Calculated properties

| crystal | symmetry | theory | result |
|---|---|---|---|
| MnFe4Pd15 | P4/mmm | r2SCAN | energy above the ground-state hull 1 meV/atom; atomization energy per atom 4.37 eV/atom; N(E_F) 0.53 per eV per atom; unrenormalized Sommerfeld coefficient γ_0 25.0 mJ/(mol K²); crystal density 10.76 g/cm^3 |
| Y5BTe2 | Pbam | r2SCAN+rVV10 | energy above the ground-state hull 60 meV/atom; atomization energy per atom 5.01 eV/atom; N(E_F) 0.59 per eV per atom; unrenormalized Sommerfeld coefficient γ_0 11.20 mJ/(mol K²); crystal density 5.59 g/cm^3; formation energy with SOC -0.879 eV/atom |
| La5Ru2Sn | I4/mcm | r2SCAN | energy above the ground-state hull 30 meV/atom; atomization energy per atom 4.92 eV/atom; N(E_F) 1.06 per eV per atom; unrenormalized Sommerfeld coefficient γ_0 20.08 mJ/(mol K²); crystal density 7.30 g/cm^3; formation energy with SOC -0.485 eV/atom |
| Rh13Pt3 | Amm2 | r2SCAN | energy above the ground-state hull 3 meV/atom; atomization energy per atom 5.50 eV/atom; N(E_F) 1.32 per eV per atom; unrenormalized Sommerfeld coefficient γ_0 49.8 mJ/(mol K²); crystal density 14.25 g/cm^3; formation energy with SOC -0.018 eV/atom |
| ordered Hf0.2Ti0.8In | P4/mmm | r2SCAN | energy above the ground-state hull 7 meV/atom; atomization energy per atom 3.96 eV/atom; N(E_F) 0.50 per eV per atom; unrenormalized Sommerfeld coefficient γ_0 2.34 mJ/(mol K²); crystal density 7.97 g/cm^3; formation energy with SOC -0.259 eV/atom |
| La5Ti5O17 | Pnnm | r2SCAN | energy above the ground-state hull 0.0 meV/atom; atomization energy per atom 7.00 eV/atom; N(E_F) 0.12 per eV per atom; unrenormalized Sommerfeld coefficient γ_0 7.6 mJ/(mol K²); crystal density 5.87 g/cm^3 |
| Y6InGa2 | Immm | r2SCAN | energy above the ground-state hull 3 meV/atom; atomization energy per atom 4.19 eV/atom; N(E_F) 0.50 per eV per atom; unrenormalized Sommerfeld coefficient γ_0 10.71 mJ/(mol K²); crystal density 5.24 g/cm^3 |
| Mg2Hf3Zr2 | Cmmm | r2SCAN | energy above the ground-state hull 75 meV/atom; atomization energy per atom 4.78 eV/atom; N(E_F) 0.84 per eV per atom; unrenormalized Sommerfeld coefficient γ_0 13.79 mJ/(mol K²); crystal density 7.80 g/cm^3; formation energy with SOC 0.055 eV/atom |
| Y3Mg3Pt2Ga | P-62m | r2SCAN | energy above the ground-state hull 58 meV/atom; atomization energy per atom 4.34 eV/atom; N(E_F) 0.73 per eV per atom; unrenormalized Sommerfeld coefficient γ_0 15.48 mJ/(mol K²); crystal density 6.82 g/cm^3; formation energy with SOC -0.806 eV/atom |
| SrAg2Zn4 | I4/mmm | r2SCAN | energy above the ground-state hull 67 meV/atom; atomization energy per atom 2.08 eV/atom; N(E_F) 0.30 per eV per atom; unrenormalized Sommerfeld coefficient γ_0 4.90 mJ/(mol K²); crystal density 7.34 g/cm^3 |
| VRh3Al2 | P4/mmm | r2SCAN | energy above the ground-state hull 24 meV/atom; atomization energy per atom 5.60 eV/atom; N(E_F) 0.36 per eV per atom; unrenormalized Sommerfeld coefficient γ_0 5.10 mJ/(mol K²); crystal density 8.55 g/cm^3 |
| chromium tetraphosphide (CrP4) | Cc | r2SCAN | energy above the ground-state hull 0.0 meV/atom; atomization energy per atom 3.72 eV/atom; N(E_F) 0.24 per eV per atom; unrenormalized Sommerfeld coefficient γ_0 2.85 mJ/(mol K²); crystal density 3.72 g/cm^3 |
| ScZrZn2 | Cmcm | r2SCAN | energy above the ground-state hull 16 meV/atom; atomization energy per atom 3.51 eV/atom; N(E_F) 0.63 per eV per atom; unrenormalized Sommerfeld coefficient γ_0 5.92 mJ/(mol K²); crystal density 6.02 g/cm^3 |
| CuSe2 | C2/m | r2SCAN | energy above the ground-state hull 19 meV/atom; atomization energy per atom 3.10 eV/atom; N(E_F) 0.49 per eV per atom; unrenormalized Sommerfeld coefficient γ_0 3.48 mJ/(mol K²); crystal density 5.97 g/cm^3 |
| ZrNi4Cd | F-43m | r2SCAN | energy above the ground-state hull 0.0 meV/atom; atomization energy per atom 4.57 eV/atom; N(E_F) 0.59 per eV per atom; unrenormalized Sommerfeld coefficient γ_0 8.28 mJ/(mol K²); crystal density 9.13 g/cm^3 |
| Rh3Sn | I4/mmm | r2SCAN | energy above the ground-state hull 21 meV/atom; atomization energy per atom 5.16 eV/atom; N(E_F) 0.89 per eV per atom; unrenormalized Sommerfeld coefficient γ_0 8.36 mJ/(mol K²); crystal density 11.73 g/cm^3; formation energy with SOC -0.266 eV/atom |
| RhPt3Sn | Cmcm | r2SCAN | energy above the ground-state hull 70 meV/atom; atomization energy per atom 5.40 eV/atom; N(E_F) 0.76 per eV per atom; unrenormalized Sommerfeld coefficient γ_0 8.95 mJ/(mol K²); crystal density 16.98 g/cm^3; formation energy with SOC -0.227 eV/atom |
| Ag5Au7 | C2/m | r2SCAN | energy above the ground-state hull 6 meV/atom; atomization energy per atom 3.26 eV/atom; N(E_F) 0.26 per eV per atom; unrenormalized Sommerfeld coefficient γ_0 7.2 mJ/(mol K²); crystal density 15.25 g/cm^3; formation energy with SOC -0.063 eV/atom |
| BiMnOsO6 | P42nm | r2SCAN+U | energy above the ground-state hull 102 meV/atom; N(E_F) 0.20 per eV per atom; unrenormalized Sommerfeld coefficient γ_0 4.32 mJ/(mol K²); crystal density 8.04 g/cm^3; formation energy with SOC -1.363 eV/atom |
| Y2ScPd5Al2 | P4/mbm | r2SCAN | energy above the ground-state hull 87 meV/atom; atomization energy per atom 4.86 eV/atom; N(E_F) 0.61 per eV per atom; unrenormalized Sommerfeld coefficient γ_0 14.4 mJ/(mol K²); crystal density 7.36 g/cm^3 |
| Ta3Mo | P21/m | r2SCAN | energy above the ground-state hull 10 meV/atom; atomization energy per atom 7.49 eV/atom; N(E_F) 0.86 per eV per atom; unrenormalized Sommerfeld coefficient γ_0 8.12 mJ/(mol K²); crystal density 15.28 g/cm^3; formation energy with SOC -0.120 eV/atom |
| Fe2Rh5Pt | I4/mmm | r2SCAN | energy above the ground-state hull 12 meV/atom; atomization energy per atom 5.43 eV/atom; N(E_F) 0.69 per eV per atom; unrenormalized Sommerfeld coefficient γ_0 13.04 mJ/(mol K²); crystal density 12.45 g/cm^3; formation energy with SOC -0.152 eV/atom |
| Gd2Co3Ge5 | C2/c | r2SCAN | energy above the ground-state hull 0.0 meV/atom; atomization energy per atom 4.68 eV/atom; N(E_F) 0.32 per eV per atom; unrenormalized Sommerfeld coefficient γ_0 7.5 mJ/(mol K²); crystal density 8.72 g/cm^3 |
| LiRuGa2 | Fm-3m | r2SCAN | energy above the ground-state hull 50 meV/atom; atomization energy per atom 3.74 eV/atom; N(E_F) 0.39 per eV per atom; unrenormalized Sommerfeld coefficient γ_0 3.64 mJ/(mol K²); crystal density 7.61 g/cm^3 |
| Na2Pt3In | R-3m | r2SCAN | energy above the ground-state hull 7 meV/atom; atomization energy per atom 4.09 eV/atom; N(E_F) 0.37 per eV per atom; unrenormalized Sommerfeld coefficient γ_0 5.28 mJ/(mol K²); crystal density 10.9 g/cm^3; formation energy with SOC -0.459 eV/atom |
| CaEu2OsO6 | P21/c | r2SCAN | energy above the ground-state hull 0.0 meV/atom; atomization energy per atom 5.80 eV/atom; N(E_F) 0.99 per eV per atom; unrenormalized Sommerfeld coefficient γ_0 23.3 mJ/(mol K²); crystal density 7.86 g/cm^3; formation energy with SOC -2.651 eV/atom |
| Rb7ZrP4 | Pmn21 | r2SCAN+rVV10 | energy above the ground-state hull 0.0 meV/atom; atomization energy per atom 2.73 eV/atom; N(E_F) 0.79 per eV per atom; unrenormalized Sommerfeld coefficient γ_0 22.4 mJ/(mol K²); crystal density 3.27 g/cm^3 |
| NiZn3 | P63/mmc | r2SCAN | energy above the ground-state hull 34 meV/atom; atomization energy per atom 2.44 eV/atom; N(E_F) 0.37 per eV per atom; unrenormalized Sommerfeld coefficient γ_0 3.48 mJ/(mol K²); crystal density 8.42 g/cm^3 |
| CsPdPu2S4 | Cmcm | r2SCAN | energy above the ground-state hull 29 meV/atom; atomization energy per atom 4.58 eV/atom; N(E_F) 0.55 per eV per atom; unrenormalized Sommerfeld coefficient γ_0 10.32 mJ/(mol K²); crystal density 6.95 g/cm^3; formation energy with SOC -1.681 eV/atom |
| La3W2N6 | I4/mmm | r2SCAN | energy above the ground-state hull 40 meV/atom; atomization energy per atom 6.44 eV/atom; N(E_F) 0.36 per eV per atom; unrenormalized Sommerfeld coefficient γ_0 9.2 mJ/(mol K²); crystal density 8.99 g/cm^3; formation energy with SOC -1.299 eV/atom |
| Co2Ni3As2 | Ibam | r2SCAN | energy above the ground-state hull 110 meV/atom; atomization energy per atom 4.27 eV/atom; N(E_F) 0.54 per eV per atom; unrenormalized Sommerfeld coefficient γ_0 8.96 mJ/(mol K²); crystal density 9.07 g/cm^3 |
| Ca2Cu17 | R-3m | r2SCAN | energy above the ground-state hull 12 meV/atom; atomization energy per atom 3.76 eV/atom; N(E_F) 0.31 per eV per atom; unrenormalized Sommerfeld coefficient γ_0 13.7 mJ/(mol K²); crystal density 7.50 g/cm^3 |